[GGA-PBEsol] tetragonal TaMo2 (P4/mmm): cell volume V (Z = 2) = 95.93 Å³